AgPd$_6$Ti (space group P4/mmm, tetragonal) / r²SCAN / titanium 3d occupation number per atom: 2.6 / centroid of the occupied Ti 3d PDOS (E$_F$ = 0): -2.49 eV / palladium 4d occupation number per atom: 9.3 / centroid of the occupied Pd 4d PDOS (E$_F$ = 0): -2.68 eV / silver 4d occupation number per atom: 9.8 / centroid of the occupied Ag 4d PDOS (E$_F$ = 0): -4.36 eV
B6As3PSb2 (space group P1) / r²SCAN / ρ: 5.321 g cm⁻³ / nearest-neighbor distance averaged over all atoms: 2.056 angstrom / a-axis lattice constant: 5.995 angstrom / b lattice parameter: 5.996 angstrom / lattice parameter c: 6.000 angstrom / average nearest-neighbor distance around As (CN = 4): 2.088 angstrom
RhMnCaP$_2$ (space group I-4m2, tetragonal), +0.5% [100] uniaxial strain / HSE06 / wavenumber of the lowest-lying optical phonon at the Brillouin zone centre (negative if imaginary): 180.3 cm^-1
BrI (space group Cmcm, orthorhombic), -3% biaxial strain parallel to (001) / LDA / computed bandgap: 1.2 eV